With r²SCAN+U, we obtain for ZnCrO(PO₄) (#15) a Neel temperature of 31 K, a mean-field transition temperature T_MF of 78 K, a Weiss temperature θ_W of -77 K, an energy span of the magnon dispersion of 14 meV, a spin-wave velocity along the fastest direction of 7.1 km s⁻¹ and a spin-wave velocity along the slowest direction of 2.1 km s⁻¹.